{"compound": "RbCu₂(SO₄)₂(OH)·H₂O", "space_group": "Cm", "method": "hybrid DFT (HSE06)", "maximum magnitude of the atomic-sphere moment μ(Cu) [μ_B]": 0.78}